Q: What does r²SCAN+rVV10 give for tetragonal Cu₂AgTeSe₄ [I4̄2m]?
A: The ε2^inter(0.5 eV) is 12, the ε2^inter(0.75 eV) is 5.8, the ε2^inter(1 eV) is 10, the ε2^inter(1.25 eV) is 17, the ε2^inter(1.5 eV) is 16 and the ε2^inter(2 eV) is 15.

Task: estimate the DFT (r2SCAN) result for monoclinic ZnPdY [C2/m].
Answer: ε2^inter(3 eV) 8.4 and ε2^inter(5 eV) 5.0

Task: estimate the DFT (r2SCAN) result for Zr7Ir2Te2 [Imm2].
Answer: ε2^inter(3 eV) 13 and ε2^inter(5 eV) 9.9

Q: What does DFT (r2SCAN) give for Pt7Sb [Fm-3m]?
A: The ε2^inter(3 eV) is 16 and the ε2^inter(5 eV) is 7.6.

Task: estimate the DFT (r2SCAN) result for orthorhombic Zn₃Au₂Ag₃ [Pmmm].
Answer: ε2^inter(3 eV) 4.4 and ε2^inter(5 eV) 4.2

Task: estimate the r²SCAN+rVV10 result for tetragonal BiCa₄SbN [I4mm].
Answer: ε2^inter(3 eV) 3.1 and ε2^inter(5 eV) 8.4

Q: What does DFT (r2SCAN) give for filled skutterudite Fe₄TbP₁₂?
A: The ε2^inter(3 eV) is 17 and the ε2^inter(5 eV) is 20.

Task: estimate the DFT (r2SCAN) result for hexagonal Al₆Pd₄Sr [P6̄m2].
Answer: ε2^inter(3 eV) 6.9 and ε2^inter(5 eV) 5.6